Calculated properties

Within HSE06, Sr₂AlSbO₆ (Fm3̄m) is found to have a formation energy per atom of -2.6 eV/atom.